{"formula": "Cs2KNp3S8", "sg": "R3m", "xc": "r2SCAN+rVV10", "average Bader volume of Cs [Å3]": 39.4, "average Bader volume of K [Å3]": 23.6, "average Bader volume of Np [Å3]": 19.3, "average Bader volume of S [Å3]": 34.7}
{"formula": "Ca2La3Ru", "sg": "Immm", "xc": "r2SCAN", "average Bader volume of Ca [Å3]": 36.9, "average Bader volume of La [Å3]": 40.8, "average Bader volume of Ru [Å3]": 32.6}